DFT (r2SCAN) run on Ti₄WAu₃ (space group P4/mmm, no. 123) finished: ΔE_hull = 67 meV per atom, atomization energy per atom = 4.95 eV per atom, density of states at the Fermi level = 0.88 per eV per atom, band-structure Sommerfeld coefficient γ_band = 16.56 mJ/(mol K²), ρ_calc = 11.9 g/cm3, formation enthalpy with spin-orbit coupling = -0.357 eV per atom
r2SCAN+rVV10 run on LiPbAs (space group R-3m, no. 166) finished: ΔE_hull = 0.0 meV per atom, atomization energy per atom = 3.04 eV per atom, density of states at the Fermi level = 0.005 per eV per atom, band-structure Sommerfeld coefficient γ_band = 0.036 mJ/(mol K²), ρ_calc = 6.63 g/cm3, formation enthalpy with spin-orbit coupling = -0.412 eV per atom
DFT (r2SCAN) run on La2Rh4IrB4 (space group Fmmm) finished: ΔE_hull = 0.0 meV per atom, atomization energy per atom = 6.37 eV per atom, density of states at the Fermi level = 0.34 per eV per atom, band-structure Sommerfeld coefficient γ_band = 8.7 mJ/(mol K²), ρ_calc = 9.78 g/cm3, formation enthalpy with spin-orbit coupling = -0.778 eV per atom
DFT (r2SCAN) run on Sr₂Mg₁₂Zn₇ (space group P-6, no. 174) finished: ΔE_hull = 23 meV per atom, atomization energy per atom = 1.75 eV per atom, density of states at the Fermi level = 0.41 per eV per atom, band-structure Sommerfeld coefficient γ_band = 20.4 mJ/(mol K²), ρ_calc = 3.33 g/cm3
r2SCAN+rVV10 run on In₅Te₆ (space group C2/m, no. 12) finished: ΔE_hull = 26 meV per atom, atomization energy per atom = 2.97 eV per atom, density of states at the Fermi level = 0.25 per eV per atom, band-structure Sommerfeld coefficient γ_band = 6.5 mJ/(mol K²), ρ_calc = 6.65 g/cm3, formation enthalpy with spin-orbit coupling = -0.400 eV per atom
DFT (r2SCAN) run on Au₂Sn₃ (space group P6₃/mmc, no. 194) finished: ΔE_hull = 32 meV per atom, atomization energy per atom = 3.41 eV per atom, density of states at the Fermi level = 0.39 per eV per atom, band-structure Sommerfeld coefficient γ_band = 4.65 mJ/(mol K²), ρ_calc = 10.24 g/cm3, formation enthalpy with spin-orbit coupling = -0.091 eV per atom
r2SCAN+rVV10 run on Li(O2)4 (space group P2/m) finished: ΔE_hull = 51 meV per atom, atomization energy per atom = 3.06 eV per atom, density of states at the Fermi level = 0.14 per eV per atom, band-structure Sommerfeld coefficient γ_band = 2.97 mJ/(mol K²), ρ_calc = 2.14 g/cm3
DFT (r2SCAN) run on CaIr₂Ge₂ (space group I4/mmm, no. 139) finished: ΔE_hull = 0.0 meV per atom, atomization energy per atom = 5.55 eV per atom, density of states at the Fermi level = 0.25 per eV per atom, band-structure Sommerfeld coefficient γ_band = 2.90 mJ/(mol K²), ρ_calc = 10.56 g/cm3, formation enthalpy with spin-orbit coupling = -0.714 eV per atom